Calculated properties

SevenNet-0+D3(BJ) (machine-learned potential) run on HfZr3O8 (I-42m) finished: unit cell volume = 272.7 Å³, number of atoms in the cell = 24, volume per atom = 11.36 Å³
r²SCAN+rVV10 run on Yb2InGe2 (P4/mbm, tetragonal) finished: unit cell volume (10 atoms) = 222.3 Å³, volume per atom = 22.23 Å³
PBEsol run on CoRu3Cu3 (Imm2, orthorhombic) finished: unit cell volume (14 atoms) = 171.2 Å³
r²SCAN+rVV10 run on La3Sn (Pm-3m, cubic) finished: unit cell volume (Z = 1) = 125.7 Å³
HSE06 run on NaMoSi2O6 (P-1, triclinic) finished: unit cell volume = 224.2 Å³, number of atoms in the cell = 20
PBEsol run on LaPt2Zn2 (Fmmm, orthorhombic) finished: unit cell volume = 378.7 Å³, number of formula units Z = 4
MACE-MPA-0 (machine-learned potential) run on Fe3RhN (Pm-3m, cubic) finished: unit cell volume = 57.33 Å³, number of formula units Z = 1
r2SCAN run on Y20Al19B18 (P321) finished: unit cell volume = 965.0 Å³, number of formula units Z = 1, volume per atom = 16.93 Å³